DFT results

[DFT-PBEsol] tetragonal Ce2BiO2 (space group I4/mmm, tetragonal): cell volume V = 201.6 Å³, number of formula units Z = 2, volume per atom = 20.16 Å³
[DFT-r2SCAN] TiSiO4 (space group P-3m1): cell volume V = 242.0 Å³, number of atoms in the cell = 12, volume per atom = 20.17 Å³
[r²SCAN+rVV10] rhombohedral RbCu9Sn4 (space group R-3m, rhombohedral): cell volume V (hexagonal axes, Z = 3) = 764.0 Å³
[r²SCAN+rVV10] monoclinic V2Au (space group C2/m, monoclinic): cell volume V (Z = 4) = 173.4 Å³
[DFT-r2SCAN] tetragonal AuPb2 (space group I4/mcm, tetragonal): cell volume V (Z = 4) = 314.6 Å³, volume per atom = 26.22 Å³
[DFT-PBEsol] tetragonal BeZn3Te4 (space group I-42m, tetragonal): cell volume V = 420.8 Å³, number of atoms in the cell = 16
[DFT-PBEsol] elemental silicon: cell volume V = 161.0 Å³, number of atoms in the cell = 8
[DFT-PBE] ZrSiN2O (space group Cc): cell volume V = 314.2 Å³, number of formula units Z = 4
[PET-OMAD-S (machine-learned potential)] triclinic Au2Al2S2TeSe (space group P1, triclinic): cell volume V = 185.6 Å³, number of formula units Z = 1
[AM05] cubic Ni2TaAl (space group Fm-3m, cubic): cell volume V = 206.9 Å³, number of atoms in the cell = 16
[DFT-PBEsol] orthorhombic Hg4SnSe2Te3 (space group Imm2, orthorhombic): cell volume V (Z = 2) = 520.8 Å³
[PET-OMat-S (machine-learned potential)] rhombohedral Hf2CrN (space group R-3m, rhombohedral): cell volume V (hexagonal axes) = 185.0 Å³, number of formula units Z = 3
[DFT-PBEsol] tetragonal CaPbZrHfO6 (space group I-4, tetragonal): cell volume V (20 atoms) = 266.2 Å³, volume per atom = 13.31 Å³
[DFT-r2SCAN] orthorhombic W2IrCu (space group Pmm2, orthorhombic): cell volume V = 57.44 Å³, number of atoms in the cell = 4, volume per atom = 14.36 Å³
[DFT-PBEsol] tetragonal Sc4O5 (space group I4/m, tetragonal): cell volume V = 205.2 Å³, number of formula units Z = 2
[DFT-PBEsol] tetragonal GaAl2P2Sb (space group I-4m2, tetragonal): cell volume V = 276.4 Å³, number of formula units Z = 2
[r²SCAN+rVV10] tetragonal Ca2GeSiN4 (space group I-4, tetragonal): cell volume V = 198.7 Å³, number of formula units Z = 2
[DFT-r2SCAN] monoclinic Mg6Zn5In (space group P2/m, monoclinic): cell volume V = 219.8 Å³, number of atoms in the cell = 12
[DFT-PBE] rhombohedral H3B7O9 (space group R3, rhombohedral): cell volume V (hexagonal axes, Z = 3) = 1510 Å³
[BEEF-vdW] hexagonal MoRu7 (space group P-6m2, hexagonal): cell volume V (8 atoms) = 113.2 Å³
[DFT-r2SCAN] Ta3In (space group Pm-3n): cell volume V (Z = 2) = 148.7 Å³
[DFT-r2SCAN] orthorhombic CuInSnSe4 (space group Imma, orthorhombic): cell volume V (Z = 4) = 677.6 Å³
[DFT-r2SCAN] ClF5 (space group I4): cell volume V = 174.7 Å³, number of formula units Z = 2
[r²SCAN+rVV10] trigonal Sn3Ge2Te10 (space group P-3m1, trigonal) (remark: doubtful: it relaxed to a cell whose proportions differ from the given one's by over 8%): cell volume V = 449.7 Å³, number of atoms in the cell = 15, volume per atom = 29.98 Å³